Computed values

P-type carriers in triclinic AuO3Se (P-1) was studied in r2SCAN + spin-orbit coupling (remark: The undoped crystal's own electrons and holes change the coefficient by 10 μV/K or more up to 10¹⁸ per cm³ at 900 K, and the second set's often at heavier doping and lower temperature too. Those values hang on the gap, and on giving electrons and holes the same relaxation time. r2SCAN usually makes a gap too narrow. HSE06 gives these bands a gap of 2.17 eV), where its thermoelectric power at 600 K and a carrier density of 1e+18 cm⁻³ equals 768 μV/K, its thermoelectric power at 600 K and a carrier density of 1e+19 cm⁻³ equals 569 μV/K, its thermoelectric power at 600 K and a carrier density of 1e+20 cm⁻³ equals 371 μV/K and its thermoelectric power at 600 K and a carrier density of 1e+21 cm⁻³ equals 175 μV/K.